According to DFT (PBEsol), monoclinic MgCd2C3N6 (No. 12) has a unit cell volume (24 atoms) of 295.5 Å³.